When Rb2Ni(SeO4)2·6H2O [P21/c] is calculated with r²SCAN+U shifted to the HSE06 gap, the RI (589 nm, ⊥ bc plane) is 1.57, the b-axis refractive index at 589 nm is 1.57 and the index of refraction along c at a wavelength of 589 nm is 1.58.
When electrons in LaHO [P4/nmm] is calculated with HSE06+SOC, the maximum power factor per unit relaxation time (PF/τ) for Seebeck magnitudes ≥ 100 μV/K at 300 K is 3.2 ×10¹⁰ W/(m K² s) and the maximum power factor per unit relaxation time (PF/τ) for Seebeck magnitudes ≥ 100 μV/K at 600 K is 9.1 ×10¹⁰ W/(m K² s).
We ran PET-OMat-S (machine-learned potential) on the neutral Vac_Pt defect (next to 4 Mg and 8 Pt) in MgPt6Al [P4/mmm, no. 123] (32-atom cell, from the pure elements) and found that its ΔE_f is 1.67 eV.
We ran r²SCAN on the (010) surface of CuAlTeSe [Cc] (ending in Cu over AlTeSe, from the bulk band edges) and found that its surface ionization energy is 5.21 eV.
We ran r²SCANh on BaPbTi2O6 [P3m1, no. 156] (remark: without LO-TO splitting) and found that its highest phonon wavenumber at q = 0 (without LO–TO splitting) is 835 cm-1.
When AuGaS2 [I-42d, no. 122] is calculated with HSE, the formation enthalpy is -0.45 eV per atom.
We ran HSE on KCN [Cc, no. 9] and found that its calculated minimum vertical gap between the valence and conduction bands is 6.90 eV and its calculated band gap including spin-orbit coupling is 6.80 eV.
We ran SOGGA11 on AlInN2 [P-4m2, no. 115] (+1% uniaxial strain along [100]) (remark: doubtful) and found that its total (electronic + ionic) dielectric constant is 10.9.
We ran r²SCAN on Rh2NiSb [Pmmn, no. 59] and found that its magnitude of m_s(Rh) with SOC is 0.16 Bohr magnetons, its magnitude of m_s(Ni) with SOC is 0.65 Bohr magnetons and its spin contribution to the total magnetic moment with SOC is 0.90 μB per formula unit.
When Rb2LiNpS4 [P2/m, no. 10] is calculated with r²SCAN+rVV10 shifted to the HSE06 gap, the refractive index n (λ → ∞) is 2.35, the ε_∞ is 5.54, the refractive index at a wavelength of 589 nm is 3.54, the birefringence in the long-wavelength limit is 0.373, the optical anisotropy Δn (589 nm) is 2.547 and the direct absorption onset at α = 1 μm⁻¹ is 1.85 eV.
When SrZn2SnGe [I4mm, no. 107] is calculated with r²SCAN, the number of electrons in occupied 3d states per Zn atom is 10, the centroid of the occupied Zn 3d PDOS (E_F = 0) is -7.93 eV, the number of electrons in occupied 5s states per Sn atom is 1.6, the centroid of the occupied Sn 5s PDOS (E_F = 0) is -8.02 eV, the number of electrons in occupied 5p states per Sn atom is 3.8 and the centroid of the occupied Sn 5p PDOS (E_F = 0) is -3.03 eV.
We ran r²SCAN on Lu5ScIrO12 [P1, no. 1] and found that its polycrystalline transverse sound velocity is 2.874 km s⁻¹ and its θ_D^el is 411.8 K.